Task: estimate the r2SCAN result for orthorhombic YCoRh [Imma].
Answer: energy above hull 93 meV/atom, cohesive energy 5.25 eV/atom, states at Fermi level 0.52 per eV per atom, unenhanced Sommerfeld coefficient 3.66 mJ/(mol K²) and density 8.26 g/cm³

Q: What does r2SCAN give for tetragonal CoRh$_2$ [P4/nmm]?
A: The energy above hull is 43 meV/atom, the cohesive energy is 5.18 eV/atom, the states at Fermi level is 1.12 per eV per atom, the unenhanced Sommerfeld coefficient is 7.89 mJ/(mol K²) and the density is 11.37 g/cm³.

Q: What does r2SCAN give for orthorhombic TaFe$_4$B$_2$ [Cmmm]?
A: The energy above hull is 85 meV/atom, the cohesive energy is 5.85 eV/atom, the states at Fermi level is 0.34 per eV per atom, the unenhanced Sommerfeld coefficient is 5.67 mJ/(mol K²), the density is 9.62 g/cm³ and the formation energy with spin-orbit coupling is -0.274 eV/atom.

Task: estimate the r2SCAN result for orthorhombic ScVP [Pnma].
Answer: energy above hull 8 meV/atom, cohesive energy 5.20 eV/atom, states at Fermi level 0.51 per eV per atom, unenhanced Sommerfeld coefficient 3.60 mJ/(mol K²) and density 4.62 g/cm³

Task: estimate the r2SCAN result for orthorhombic YPdAg$_2$ [Cmcm].
Answer: energy above hull 60 meV/atom, cohesive energy 3.92 eV/atom, states at Fermi level 0.38 per eV per atom, unenhanced Sommerfeld coefficient 3.56 mJ/(mol K²) and density 8.53 g/cm³

Q: What does r2SCAN give for orthorhombic BaAu$_5$Ge$_2$ [Immm]?
A: The energy above hull is 48 meV/atom, the cohesive energy is 3.70 eV/atom, the states at Fermi level is 0.30 per eV per atom, the unenhanced Sommerfeld coefficient is 5.68 mJ/(mol K²), the density is 12.27 g/cm³ and the formation energy with spin-orbit coupling is -0.338 eV/atom.

Task: estimate the r2SCAN result for orthorhombic TiPd$_2$Zn [Pmmn].
Answer: energy above hull 9 meV/atom, cohesive energy 4.21 eV/atom, states at Fermi level 0.55 per eV per atom, unenhanced Sommerfeld coefficient 5.16 mJ/(mol K²) and density 9.28 g/cm³

Task: estimate the r2SCAN result for tetragonal Sc$_2$Rh$_4$InGa [P4/mmm].
Answer: energy above hull 10 meV/atom, cohesive energy 5.35 eV/atom, states at Fermi level 0.14 per eV per atom, unenhanced Sommerfeld coefficient 2.72 mJ/(mol K²) and density 9.16 g/cm³

Task: estimate the r2SCAN result for BaPd2Sn5 [Immm].
Answer: energy above hull 119 meV/atom, cohesive energy 3.75 eV/atom, states at Fermi level 0.42 per eV per atom, unenhanced Sommerfeld coefficient 7.92 mJ/(mol K²), density 7.52 g/cm³ and formation energy with spin-orbit coupling -0.425 eV/atom

Task: estimate the r²SCAN+rVV10 result for monoclinic Tl$_6$Te$_3$S [C2/m].
Answer: energy above hull 41 meV/atom, cohesive energy 2.77 eV/atom, states at Fermi level 0.03 per eV per atom, unenhanced Sommerfeld coefficient 0.7 mJ/(mol K²), density 8.43 g/cm³ and formation energy with spin-orbit coupling -0.242 eV/atom

Q: What does r2SCAN give for tetragonal LaIrPdSb$_2$ [P4/nmm]?
A: The energy above hull is 0.0 meV/atom, the cohesive energy is 4.97 eV/atom, the states at Fermi level is 0.37 per eV per atom, the unenhanced Sommerfeld coefficient is 4.35 mJ/(mol K²), the density is 10.09 g/cm³ and the formation energy with spin-orbit coupling is -0.906 eV/atom.

Q: What does r2SCAN give for BaAu3GaAl [Cmcm]?
A: The energy above hull is 112 meV/atom, the cohesive energy is 3.66 eV/atom, the states at Fermi level is 0.42 per eV per atom, the unenhanced Sommerfeld coefficient is 5.88 mJ/(mol K²), the density is 9.24 g/cm³ and the formation energy with spin-orbit coupling is -0.550 eV/atom.